{"formula": "Hg2CdS3", "sg": "C2", "xc": "r²SCAN", "conventional cell volume (12 atoms) [Å³]": 292.8}
{"formula": "ordered Ta0.2Nb0.8C", "sg": "#166", "xc": "PET-OMAD-S (machine-learned potential)", "conventional cell volume (hexagonal axes, 30 atoms) [Å³]": 330.4}
{"formula": "Sr4PSbI2", "sg": "#10", "xc": "r²SCAN", "conventional cell volume [Å³]": 301.0, "number of atoms in the cell": 8, "volume per atom [Å³]": 37.63}
{"formula": "RbBi", "sg": "P4/mmm", "xc": "PBEsol", "conventional cell volume (Z = 1) [Å³]": 70.52, "volume per atom [Å³]": 35.26}